Calculated properties

1. BaGd2PdO5 in P4/mbm: PBE density 8.09 g/cm³, energy above competing phases 0 meV/atom, cohesive energy 5.81 eV/atom
2. CaZnGa4 in P-6m2: PBE calculated band gap 0.00 eV